DFT results

r2SCAN run on Pd5Te7 (C2/m), (110) surface finished: surface energy = 0.3 J/m²
r2SCAN run on Cd3 Li2 Si1 Te6(001) (P1) finished: surface energy = 0.2 J/m²
HSE06 run on Lu2 O3(0001) (R-3c), 7.4 Å thick finished: surface energy = 1.6 J/m²
r2SCAN run on B2 ScIr(111) (Pm-3m) finished: surface energy = 2.3 J/m²
PBEsol run on Al3 Ni1 Ta2(10-10) (P6_3/mmc), 8.8 Å thick finished: surface energy = 2.4 J/m²
r2SCAN run on Al3 Re5(001) (P4/mmm) finished: surface energy = 2.4 J/m²
r2SCAN run on NaGa3N3H (P3m1), (10-10) surface (remark: may be polar) finished: surface energy = 1.5 J/m²
r2SCAN run on AlGe2Si2As (P3m1), (10-11) surface (remark: may be polar) finished: surface energy = 1.2 J/m²
LDA run on Mn1 V4 W3(110) (P4/mmm), 10.6 Å thick (remark: doubtful: it includes the strain energy of another functional's geometry) finished: surface energy = 3.5 J/m²
r2SCAN run on Cs1 La1 O8 S2(10-2) (P2_1/c), O termination above O, O and SO finished: surface energy = 0.3 J/m²
r2SCAN run on O7 Sc2 Si2(001) (P-1) finished: surface energy = 0.7 J/m²
r2SCAN run on Ge2 Mo3 Si4(001) (P4/nmm) finished: surface energy = 1.5 J/m²
r2SCAN run on Cu2 Sm1 Sn2(102) (P4/nmm), Cu termination above Sm finished: surface energy = 0.9 J/m²
PBEsol run on Cd1 Cu2 Ge1 Se1 Te3(010) (Cm), 8.5 Å thick finished: surface energy = 0.5 J/m²
r2SCAN run on Ge3 Sb3 Sc10(11-22) (P-62m) finished: surface energy = 1.2 J/m²
r2SCAN run on O17 Sr9 Ti4(001) (I4/mmm) finished: surface energy = 0.8 J/m²
PBEsol run on Ge1 Ti1(001) (Cmcm), 16.5 Å thick finished: surface energy = 1.7 J/m²
r2SCAN run on Fe3 Pd8(20-5) (C2/m) finished: surface energy = 1.8 J/m²
r2SCAN run on Fe2 Ge2 N1 Sr2(001) (C2/m) finished: surface energy = 0.6 J/m²
r2SCAN run on Cu3 Nb1 O6 Sr2(10-10) (P6_3/mcm) finished: surface energy = 0.6 J/m²
r2SCAN+rVV10 run on As3 Ga5 S3(132) (Pmm2) finished: surface energy = 0.8 J/m²
r2SCAN run on ordered Ta0.5Nb0.5Ni3(112) (P4/mmm), nonmagnetic calculation finished: surface energy = 2.5 J/m²
r2SCAN run on Cu1 S7 Sn1 Y3(10-10) (P6_3), S termination above S and Y finished: surface energy = 0.6 J/m²
r2SCAN+rVV10 run on Sc1 Te2(011) (Immm) finished: surface energy = 0.4 J/m²